Calculated properties

| crystal | symmetry | case | theory | remark | result |
|---|---|---|---|---|---|
| chromic anhydride (CrO₃) | Ama2 | F-on-O substitution (F_O), site 4b at 0.25 0.28 0.13 | r2SCAN+rVV10 with HSE06 band edges | - | zero-phonon transition energy for electron capture by the q = +1 defect 1.72 eV; reorganisation energy λ for electron capture by a centre of charge +1 0.48 eV; average phonon energy for electron capture in charge state +1 73 meV; classical barrier for electron capture by multiphonon emission at a center of charge +1 0.81 eV; luminescence peak if a centre of charge +1 captures an electron radiatively 1.24 eV; emission FWHM at 300 K for electron capture in charge state +1 0.47 eV |
| ZrSi₂O₆ | C2/c | N-on-O substitution (N_O), site 8f at 0.12 0.06 0.64 | r2SCAN with HSE06 band edges | - | zero-phonon transition energy for electron capture by the q = 0 defect 4.14 eV |
| β-TeO2 | Pbca | Cl on O's site, site 8c at 0.21 0.08 0.67 | r2SCAN+rVV10 with HSE06 band edges | - | zero-phonon line for hole capture in charge state -1 2.52 eV; Franck-Condon shift dFC for capture of a hole by a center of charge -1 0.74 eV; mean phonon energy ħω for hole capture at q = -1 52 meV; lower bound on the HR factor for hole capture at charge -1 14.2; classical barrier height Eb for nonradiative h⁺ capture at q = -1 1.07 eV; Eem (radiative h⁺ capture, initial charge -1) 1.78 eV |
| Ag2BeSiS4 | I-4 | Si on S's site | r2SCAN with HSE06 band edges | further charges may be stable | zero-phonon line for hole capture in charge state -1 1.79 eV; Franck-Condon shift dFC for capture of a hole by a center of charge -1 0.21 eV; mean phonon energy ħω for hole capture at q = -1 47 meV; lower bound on the HR factor for hole capture at charge -1 4.5; classical barrier height Eb for nonradiative h⁺ capture at q = -1 2.92 eV; Eem (radiative h⁺ capture, initial charge -1) 1.58 eV |
| magnesium chromate(VI) (MgCrO₄) | Cmcm | Li-on-Mg substitution (Li_Mg) | r2SCAN with HSE06 band edges | further charges may be stable | zero-phonon transition energy for electron capture by the q = 0 defect 2.85 eV; reorganisation energy λ for electron capture by a centre of charge 0 0.58 eV; average phonon energy for electron capture in charge state 0 72 meV; Huang–Rhys factor (lower bound) for electron capture in the 0 charge state 8.2; classical barrier for electron capture by multiphonon emission at a center of charge 0 2.19 eV; luminescence peak if a centre of charge 0 captures an electron radiatively 2.27 eV |
| In3AlAs4 | P-43m | As on Al's site | r2SCAN+rVV10 with HSE06 band edges | - | zero-phonon transition energy for electron capture by the q = +2 defect 0.69 eV; reorganisation energy λ for electron capture by a centre of charge +2 0.18 eV; average phonon energy for electron capture in charge state +2 22 meV; Huang–Rhys factor (lower bound) for electron capture in the +2 charge state 8.0; classical barrier for electron capture by multiphonon emission at a center of charge +2 0.37 eV; luminescence peak if a centre of charge +2 captures an electron radiatively 0.51 eV |
| H-type lanthanum pyrosilicate | P1̄ | Zr-on-La substitution (Zr_La), site 2i at 0.24 0.72 0.35 | r2SCAN with HSE06 band edges | further charges may be stable | zero-phonon line for hole capture in charge state 0 4.85 eV; Franck-Condon shift dFC for capture of a hole by a center of charge 0 1.22 eV; mean phonon energy ħω for hole capture at q = 0 68 meV; lower bound on the HR factor for hole capture at charge 0 18.1; classical barrier height Eb for nonradiative h⁺ capture at q = 0 2.69 eV; Eem (radiative h⁺ capture, initial charge 0) 3.63 eV |
| TaVO₅ | P2₁/c | Ti-on-Ta substitution (Ti_Ta), site 4e at 0.44 0.75 0.8 | r2SCAN with HSE06 band edges | - | zero-phonon transition energy for electron capture by the q = 0 defect 2.79 eV; reorganisation energy λ for electron capture by a centre of charge 0 0.50 eV; average phonon energy for electron capture in charge state 0 82 meV; Huang–Rhys factor (lower bound) for electron capture in the 0 charge state 6.1; classical barrier for electron capture by multiphonon emission at a center of charge 0 2.61 eV; luminescence peak if a centre of charge 0 captures an electron radiatively 2.29 eV |
| molybdenum(IV) telluride (MoTe₂) | P6̄m2 | F-on-Te substitution (F_Te), site 2h at 1/3 2/3 0.08 | r2SCAN+rVV10 with HSE06 band edges | - | zero-phonon line for hole capture in charge state 0 0.72 eV; Franck-Condon shift dFC for capture of a hole by a center of charge 0 0.39 eV; mean phonon energy ħω for hole capture at q = 0 14 meV; lower bound on the HR factor for hole capture at charge 0 27.3; classical barrier height Eb for nonradiative h⁺ capture at q = 0 0.07 eV |
| Ga27As26N | P1 | O on As's site, site 1a at 0.87 0.5 0.22 | r2SCAN with HSE06 band edges | further charges may be stable | zero-phonon line for hole capture in charge state -1 0.78 eV; classical barrier height Eb for nonradiative h⁺ capture at q = -1 0.00 eV |
| Cu6TaNbSe8 | F-43m | Mg on Cu's site | r2SCAN with HSE06 band edges | further charges may be stable | zero-phonon line for hole capture in charge state 0 1.42 eV; Franck-Condon shift dFC for capture of a hole by a center of charge 0 0.11 eV; mean phonon energy ħω for hole capture at q = 0 32 meV; lower bound on the HR factor for hole capture at charge 0 3.6; classical barrier height Eb for nonradiative h⁺ capture at q = 0 3.79 eV; Eem (radiative h⁺ capture, initial charge 0) 1.31 eV |
| wurtzite ZnO | P63mc | interstitial Mn | DD-RSH-CAM | - | zero-phonon transition energy for electron capture by the q = +3 defect 3.19 eV; reorganisation energy λ for electron capture by a centre of charge +3 1.73 eV; average phonon energy for electron capture in charge state +3 62 meV; Huang–Rhys factor (lower bound) for electron capture in the +3 charge state 27.7; classical barrier for electron capture by multiphonon emission at a center of charge +3 0.31 eV; luminescence peak if a centre of charge +3 captures an electron radiatively 1.46 eV |